formula & symmetry & theory & result \\
\hline
BaPd2Ga2 & C2/c & DFT (r2SCAN) & mean atoms-in-molecules (AIM) basin volume for Ba 27.0 Å³; mean atoms-in-molecules (AIM) basin volume for Pd 23.2 Å³; mean atoms-in-molecules (AIM) basin volume for Ga 19.1 Å³ \\
Al$_5$Co$_6$Ge & #65 & DFT (r2SCAN) & mean atoms-in-molecules (AIM) basin volume for Co 16.5 Å³; mean atoms-in-molecules (AIM) basin volume for Al 5.0 Å³; mean atoms-in-molecules (AIM) basin volume for Ge 13.3 Å³ \\
Sr3Lu4O9 & R3 & DFT (r2SCAN) & mean atoms-in-molecules (AIM) basin volume for Sr 18.0 Å³; mean atoms-in-molecules (AIM) basin volume for Lu 12.1 Å³; mean atoms-in-molecules (AIM) basin volume for O 15.9 Å³ \\
Pd$_2$Ta$_4$N & #227 & DFT (r2SCAN) & mean atoms-in-molecules (AIM) basin volume for Ta 14.8 Å³; mean atoms-in-molecules (AIM) basin volume for Pd 17.7 Å³; mean atoms-in-molecules (AIM) basin volume for N 10.4 Å³ \\
BaLi$_2$GeS$_4$ & #121 & DFT (r2SCAN) & mean atoms-in-molecules (AIM) basin volume for Li 4.1 Å³; mean atoms-in-molecules (AIM) basin volume for Ba 26.3 Å³; mean atoms-in-molecules (AIM) basin volume for Ge 12.4 Å³; mean atoms-in-molecules (AIM) basin volume for S 33.5 Å³ \\
BiMnSn2Te5 & P21 & r²SCAN+rVV10 & mean atoms-in-molecules (AIM) basin volume for Bi 28.5 Å³; mean atoms-in-molecules (AIM) basin volume for Mn 14.5 Å³; mean atoms-in-molecules (AIM) basin volume for Sn 28.1 Å³; mean atoms-in-molecules (AIM) basin volume for Te 37.2 Å³ \\
Rb6Si10O23 & Amm2 & DFT (r2SCAN) & mean atoms-in-molecules (AIM) basin volume for Rb 27.7 Å³; mean atoms-in-molecules (AIM) basin volume for Si 2.8 Å³; mean atoms-in-molecules (AIM) basin volume for O 18.5 Å³ \\
SrPdZnSn2 & P4/nmm & DFT (r2SCAN) & mean atoms-in-molecules (AIM) basin volume for Sr 20.0 Å³; mean atoms-in-molecules (AIM) basin volume for Pd 24.7 Å³; mean atoms-in-molecules (AIM) basin volume for Zn 19.7 Å³; mean atoms-in-molecules (AIM) basin volume for Sn 27.0 Å³ \\